Calculated properties

Compound & Space group & Theory & L* (CIELAB colour) & a* (CIELAB colour) & CIE b* & CIELAB chroma \\
\hline
MgAu2Sb & P4/mmm & r²SCAN & 82 & -2 & -5 & 5 \\
Ba5Al5Sn & P-6m2 & r²SCAN & 75 & 3 & 1 & 4 \\
Zr5Sb3S & P63/mcm & r²SCAN & 77 & 3 & 9 & 10 \\
BaPd2Zn2 & I4/mmm & r²SCAN & 81 & -3 & 12 & 13 \\
LiSrMgAu2 & I-4m2 & r²SCAN & 89 & -6 & 10 & 12 \\
Sr2MgAu3Sb4 & P-4m2 & r²SCAN+rVV10 & 72 & 0.00 & -1 & 1 \\
La2CoAu & R-3m & r²SCAN & 84 & -3 & 2 & 4 \\
Sr2Pd4InGe3 & P-4m2 & r²SCAN & 86 & -4 & 17 & 17 \\